DFT results

* cubic CeO₂: HSE06+D3 volume of the unit cell (Z = 4) 153.6 Å³
* IrCo₂Ag (space group Pmmm, no. 47): SevenNet-l3i5 (machine-learned potential) volume of the unit cell (Z = 1) 54.96 Å³
* WVN (space group P3m1, no. 156): DFT-PBEsol cell volume V (Z = 1) 33.62 Å³
* Li₃Mg₂Cr₃Si₄O₁₆ (space group C2/m, no. 12): r²SCAN+U conventional cell volume 511.3 Å³, number of formula units Z 2